Computed values

| Crystal | Symmetry | Case | Functional | Remark | Result | experiment |
|---|---|---|---|---|---|---|
| KErO2 | R-3m | temp. 300 K | r2SCAN meta-GGA | - | phonon frequency below which 50% of the heat is carried 88 cm-1; phonon frequency below which 90% of the heat is carried 156 cm-1 | - |
| Sr2ZnO3 | Pnma | Li on Sr's site, site 4c at 0.22 0.25 0.95 | r²SCAN with HSE06 band edges | further charges may be stable | ZPL of the conduction-band-to-defect transition (initial charge state 0) 3.35 eV; E_rel (e⁻ capture at q = 0) 0.82 eV; mean phonon energy E_ph for capture of an electron by the 0 charge state 50 meV; Huang–Rhys factor (lower bound) for electron capture in the 0 charge state 16.5; classical barrier for nonradiative electron capture in the 0 charge state 1.97 eV; PL peak position for radiative electron capture by the 0 charge state 2.54 eV | - |
| CsCuF6 | R-3 | - | r2SCAN meta-GGA | - | G_H 4.62 GPa; Hill-averaged Young's modulus 12.66 GPa; elastic constant C11 28.84 GPa; elastic constant C12 11.82 GPa; elastic constant C13 6.19 GPa; elastic constant C33 39.73 GPa | - |
| RbTlSiSeS2 | C2/m | - | r²SCAN+rVV10 | - | 4p-projected electron count per Se site in the occupied bands 4.7; normalized first moment of the occupied Se 4p projected density of states about the VBM -1.69 eV; 3p-projected electron count per S site in the occupied bands 4.7; normalized first moment of the occupied S 3p projected density of states about the VBM -2.53 eV | - |
| CaGaSi | I41md | - | r2SCAN meta-GGA | - | worst-axis resistivity scaling figure of merit ρ_0 × λ 18.4 ×10⁻¹⁶ Ω m² | - |
| CsHgInI6 | P312 | - | DFT (PBEsol) | - | formation enthalpy -0.83 eV per atom | - |
| orthorhombic bismuth chromite | - | - | r²SCAN+U | - | net magnetization 0.00 μ_B/atom | BiCrO3 (C2/c): saturation moment per atom 0.01 μB (in a saturating field, approximate weak net moment of antiferromagnet, below 120 K) |
| Ac2Pt3GaSi4 | P-4m2 | - | r2SCAN meta-GGA | - | 6d-projected electron count per Ac site in the occupied bands 2.4; centre of gravity of the occupied Ac 6d states with respect to the Fermi energy -3.40 eV; 5f-projected electron count per Ac site in the occupied bands 0.5; centre of gravity of the occupied Ac 5f states with respect to the Fermi energy -3.59 eV; 5d-projected electron count per Pt site in the occupied bands 8.9; centre of gravity of the occupied Pt 5d states with respect to the Fermi energy -4.11 eV | - |
| ScIn(BO3)2 | R-3 | (01-12) surface | r2SCAN meta-GGA | - | specific surface energy 1.08 J/m2 | - |
| Zn3Hg3S5Se | P1 | - | r2SCAN meta-GGA | - | cell volume per atom 23.1 Å^3/atom | - |
| IrSbTe | P213 | As_Te center, defect formation energy minimized over growth conditions | r²SCAN with HSE06 band edges | - | energy of formation for net charge 0 with the electron chemical potential at the VBM 1.21 eV; energy of formation for net charge -1 with the electron chemical potential at the VBM 1.21 eV | - |
| HfMoPtS6 | Cm | - | r²SCAN+rVV10 | - | volumetric mass density 6.155 g/cc; average nearest-neighbor distance 2.399 Å; a-axis lattice constant 13.03 Å; length of lattice vector b 3.462 Å; cell length c 8.227 Å; lattice parameter β (conventional cell) 105.8 degrees | - |
| Cu2AuSi | Pmmm | - | r2SCAN meta-GGA | - | interband imaginary permittivity ε″ at 3 eV 10; interband imaginary permittivity ε″ at 5 eV 7.2 | - |
| CsClF6 | R-3m | uniaxial strain ∥ [11-20]: +1% | DFT (PBEsol) | doubtful: two programs disagree under PBEsol | cell volume per atom 18.4 Å^3/atom | - |
| Cs2CaYbP2 | P-4m2 | - | r²SCAN+rVV10 | - | spectral width of the hyperbolic regime 0.00 eV; mean ε2 over 800–2500 nm (interband only, no Drude term) 2.1 | - |
| a-NiTiB (atomic ratio Ni:Ti:B = 50:28:22) | - | - | r2SCAN meta-GGA | a learned potential made the glass | specific heat capacity in the harmonic approximation at 100 K 0.240 J/g·K; specific heat capacity in the harmonic approximation at 150 K 0.342 J/g·K; specific heat capacity in the harmonic approximation at 200 K 0.405 J/g·K; specific heat capacity in the harmonic approximation at 250 K 0.444 J/g·K; specific heat capacity in the harmonic approximation at 300 K 0.471 J/g·K; specific heat capacity in the harmonic approximation at 400 K 0.502 J/g·K | - |
| CsK2Rb2F5 | C2/m | uniaxial ε_[001] = -3%, ε_⊥ = 0 | DFT (PBEsol) | - | lowest ω_opt(Γ) (< 0 if imaginary) 50.75 cm-1; average electronic part of the relative permittivity 2.204; mean long-wavelength refractive index 1.485 | - |
| Sr5La19Bi3S29 | P1 | - | r²SCAN with the gap of HSE06, with independent particles | - | index of refraction of the film at 248 nm 2.70 | - |
| lithium hexafluorophosphate (LiPF6) | R-3 | - | r2SCAN meta-GGA | - | energy above hull (E_hull) 0.0 meV/atom; crystal binding energy relative to isolated atoms 4.24 eV per atom; volumetric mass density 2.95 g/cc | density 2.84 g/cm³ |
| Rb2KNi2F7 | I4/mmm | - | r²SCAN+U | - | root-mean-square displacement of Rb along one axis at 0 K 0.047 Å; root-mean-square displacement of K along one axis at 0 K 0.059 Å; root-mean-square displacement of Ni along one axis at 0 K 0.040 Å; root-mean-square displacement of F along one axis at 0 K 0.065 Å | - |
| YPSe2S2 | P-1 | - | HSE06 hybrid DFT | - | electronic contribution to the dielectric constant 5.38; n 2.32; birefringence 0.271; normal-incidence reflectivity from ε_∞ 0.158; electronic polarisability 21.1 Å³ per formula unit | - |
| Ca4MnSi3 | I4/mcm | (102) face | r2SCAN meta-GGA | - | specific surface energy 0.84 J/m2 | - |
| RbAuUSeS2 | Cmcm | - | HSE06 hybrid DFT | - | theoretical minimum direct energy gap 2.35 eV | - |
| SrCaCuSb2 | Cmc21 | - | r²SCAN+rVV10 | - | Ca quadrupolar coupling magnitude 0.843 MHz; highest Ca NQR frequency 0.169 MHz; Cu-site V_zz -1.39 ×10²¹ V/m²; asymmetry parameter η of the Cu EFG tensor 0.56; Cu quadrupolar coupling magnitude 7.38 MHz; highest Cu NQR frequency 3.87 MHz | - |